Sc3SbSe2 (C2/c) by r2SCAN+rVV10 => magnetization M 0.00 Bohr magnetons per atom
hafnium pyrophosphate (HfP2O7) (P212121) by r2SCAN (remark: without LO-TO splitting) => highest optical phonon frequency at Γ 1292 cm⁻¹
Tm2CuB4O10 (P21/c), at 600 K by r2SCAN => 3rd-order/2nd-order force ratio in percent for thermal displacements with classical statistics 16, 4ph percentage of the scattering rate of heat-carrying modes 8, tunnelling contribution as a percentage of thermal conductivity 23
cesium nickel hexacyanoferrate(II) (Cs2NiFe(CN)6) (Fm-3m) by r2SCAN shifted to the HSE06 gap => static index of refraction (electronic only) 1.75, ε_inf 3.06, optical constant n at 589 nm 1.77, Abbe no. 48, direct optical absorption onset E_onset at 1 μm⁻¹ 6.94 eV, computed blueshift of the absorption onset from the bandgap 1.64 eV
MgRhSi2 (Cmcm) by r2SCAN => d_NN(Rh–Si) 2.47 Å, d_NN(Mg–Rh) 2.53 Å
BaPdSi (P213) by r2SCAN => maximum phonon frequency 321 cm⁻¹, mean phonon frequency 156 cm⁻¹, Debye temperature from the mean lattice vibrational frequency 299 K, largest phonon band gap 83 cm⁻¹, zero-point energy 29.0 meV per atom, constant-volume specific heat capacity at 298 K 0.259 J/g·K
ordered ScHf0.5Ti0.5Ir2 (Pm) by r2SCAN => crystallographic density D_x 13.73 g/cm³, energy above the convex hull of competing phases 45 meV per atom, atomization energy per atom 6.98 eV atom⁻¹, density of states at the Fermi level 0.35 per eV per atom
GdRhSi (110) (Pnma), 7.3 Å thick by HISS => electron work function 3.54 eV
Ag2MgSiTe4 (I-42m), holes by r2SCAN with spin–orbit coupling (remark: The undoped crystal's own electrons and holes change the coefficient by 10 μV/K or more up to 10¹⁸ per cm³ at 900 K, and the second set's often at heavier doping and lower temperature too. Those values hang on the gap, and on giving electrons and holes the same relaxation time. r2SCAN usually makes a gap too narrow. HSE06 gives these bands a gap of 1.22 eV) => 900 K Seebeck coefficient when doped to 1e+18 carriers per cubic centimeter 512 uV/K, 900 K Seebeck coefficient when doped to 1e+19 carriers per cubic centimeter 460 uV/K, 900 K Seebeck coefficient when doped to 1e+20 carriers per cubic centimeter 277 uV/K, 900 K Seebeck coefficient when doped to 1e+21 carriers per cubic centimeter 131 uV/K
LiPb2BrCl4 (C2/m) by r2SCAN+rVV10 shifted to the HSE06 gap => direct optical absorption onset E_onset at 1 μm⁻¹ 4.22 eV, computed blueshift of the absorption onset from the bandgap 0.16 eV, direct optical absorption onset E_onset at 10 μm⁻¹ 4.55 eV, direct absorption coefficient at 589 nm 0.00 per μm, maximum theoretical PV efficiency for a 0.5-micrometer-thick absorber (direct absorption only) 0.0 %
UCr2Al20 (Fd-3m) by r2SCAN => orbital-resolved DOS at E_F for U 6d (eV⁻¹ per U atom) 0.50, orbital-resolved DOS at E_F for U 5f (eV⁻¹ per U atom) 2.53, orbital-resolved DOS at E_F for Cr 3d (eV⁻¹ per Cr atom) 0.87, orbital-resolved DOS at E_F for Al 3p (eV⁻¹ per Al atom) 0.20
Fm-3m Cu(110) covered by Pmmn Cu3Sn(100) by r2SCAN+rVV10 => ideal work of separation (W_sep) 2.81 J/m², shortest interatomic distance across the interface 2.34 Å, interfacial contact potential 0.163 eV